1. V₂TiHfO₈ [No. 71]: WC (remark: another spin order may be lower) net moment per formula unit 2.00 μB
2. Ga₅CoHf [No. 123]: DFT-PBE net moment per formula unit 0.00 μB
3. AlIrNiMn [No. 216]: DFT-r2SCAN net moment per formula unit 4.99 μB
4. CdCuRb₂F₆ [No. 65]: r²SCAN+U net moment per formula unit 0.00 μB
5. SnPbSe₂ [No. 14]: r²SCAN+rVV10 net moment per formula unit 0.00 μB
6. GaRhGd [No. 189]: DFT-PBEsol (remark: another spin order may be lower) net moment per formula unit 7.07 μB
7. FeTeMoO₆ [No. 18]: DFT-HSE06 (remark: not the ground state) net moment per formula unit 4.00 μB
8. Zn₃Pd₂Sr [No. 191]: DFT-r2SCAN net moment per formula unit 0.00 μB
9. MnFe4Pd2Ni3 [P4mm]: DFT-PBE (remark: another spin order may be lower) net moment per formula unit 17.41 μB
10. GdCoPbSi2 [C2]: DFT-PBEsol (remark: another spin order may be lower) net moment per formula unit 6.82 μB
11. Ti₂GdF₁₁ [No. 72]: PBE+U (remark: another spin order may be lower) net moment per formula unit 7.0 μB
12. CrFeMnLaN₄ [No. 1]: DFT-r2SCAN (remark: the magnetic order is undecided) net moment per formula unit 0.69 μB